r²SCAN predicts that Cu2Li2Sb2Sr (R-3m) has an E_hull of 7 meV/atom, an atomization energy per atom of 3.19 eV/atom, a D(EF) of 0.11 per eV per atom, a γ_band of 1.82 mJ/(mol K²), a mass density of 5.24 g/cm³ and a formation energy with SOC of -0.641 eV/atom.
r²SCAN predicts that Pt4SbSn3Sr2 (P-4m2) has an E_hull of 37 meV/atom, an atomization energy per atom of 4.71 eV/atom, a D(EF) of 0.44 per eV per atom, a γ_band of 10.4 mJ/(mol K²), a mass density of 10.2 g/cm³ and a formation energy with SOC of -0.812 eV/atom.
r²SCAN predicts that CoCuLa2N (P4/mmm) has an E_hull of 114 meV/atom, an atomization energy per atom of 4.83 eV/atom, a D(EF) of 0.60 per eV per atom, a γ_band of 7.10 mJ/(mol K²) and a mass density of 6.96 g/cm³.
r²SCAN predicts that Ir2TaW (Pmma) has an E_hull of 51 meV/atom, an atomization energy per atom of 8.03 eV/atom, a D(EF) of 0.58 per eV per atom, a γ_band of 5.48 mJ/(mol K²), a mass density of 20.23 g/cm³ and a formation energy with SOC of -0.490 eV/atom.
r²SCAN gives IrRuScY (F-43m) an E_hull of 58 meV/atom, an atomization energy per atom of 6.11 eV/atom, a D(EF) of 0.44 per eV per atom, a γ_band of 4.12 mJ/(mol K²), a mass density of 9.85 g/cm³ and a formation energy with SOC of -0.703 eV/atom.
r²SCAN gives CTiV (Pnma) an E_hull of 66 meV/atom, an atomization energy per atom of 6.29 eV/atom, a D(EF) of 0.50 per eV per atom, a γ_band of 3.57 mJ/(mol K²) and a mass density of 5.15 g/cm³.
r²SCAN gives Ti4TaB6 (Cmmm) an E_hull of 41 meV/atom, an atomization energy per atom of 6.73 eV/atom, a D(EF) of 0.41 per eV per atom, a γ_band of 10.6 mJ/(mol K²), a mass density of 6.52 g/cm³ and a formation energy with SOC of -0.921 eV/atom.
r²SCAN+rVV10 gives Y4BiSe3 (Cmmm) an E_hull of 24 meV/atom, an atomization energy per atom of 5.30 eV/atom, a D(EF) of 0.41 per eV per atom, a γ_band of 7.68 mJ/(mol K²), a mass density of 6.53 g/cm³ and a formation energy with SOC of -1.786 eV/atom.